Q: What does PBEsol give for orthorhombic Si4GeSn3 (space group #35)?
A: The volume of the unit cell (16 atoms) is 404.7 Å³.

Task: estimate the r²SCAN result for monoclinic Pb3SnTe4 (space group #12).
Answer: unit cell volume (Z = 2) 547.9 Å³

Task: estimate the PET-OMat-S (machine-learned potential) result for tetragonal Y5Pd4Ga (space group #123).
Answer: cell volume V 220.1 Å³ and number of atoms in the cell 10

Task: estimate the r²SCAN result for orthorhombic Hf6W3PdAu2 (space group #65).
Answer: unit cell volume 446.3 Å³, number of formula units Z 2 and volume per atom 18.60 Å³

Q: What does HSE06 give for CuZnAlSe3 (space group Cm)?
A: The volume of the conventional unit cell (Z = 2) is 268.3 Å³.

Q: What does PET-OMat-S (machine-learned potential) give for PdAl (space group Pmmn)?
A: The conventional cell volume (4 atoms) is 60.42 Å³ and the volume per atom is 15.11 Å³.

Task: estimate the LDA result for tetragonal ZnPb2 (space group #140).
Answer: unit cell volume (Z = 4) 291.2 Å³ and volume per atom 24.27 Å³

Q: What does PBEsol give for tetragonal Ti2CuGa (space group #123)?
A: The conventional cell volume is 57.70 Å³ and the number of formula units Z is 1.

Q: What does PBE give for tetragonal WSe3 (space group #129)?
A: The volume of the unit cell is 278.3 Å³, the number of formula units Z is 2 and the volume per atom is 34.78 Å³.

Q: What does PBEsol give for tetragonal In4AlN5 (space group #139)?
A: The cell volume is 236.9 Å³, the number of atoms in the cell is 20 and the volume per atom is 11.85 Å³.

Q: What does r²SCAN give for Rb4K4Ag4AsP3 (space group Cm)?
A: The unit cell volume is 963.5 Å³ and the number of formula units Z is 2.

Q: What does PBEsol give for InAl4P4As (space group I-4)?
A: The volume of the conventional unit cell is 436.2 Å³ and the number of atoms in the cell is 20.